DFT results

MgGeAs2 (I-42d); HSE06 with spin-orbit coupling where it matters, at 300 K; m*_DOS,h (HSE06) 0.32 m_e